Calculated properties

Q: What does rev-vdW-DF2 give for cesium hexachlorotantalate (C2/c, monoclinic)?
A: The hydrolysis reaction energy ΔE for HCl generation is -0.22 eV per H₂O.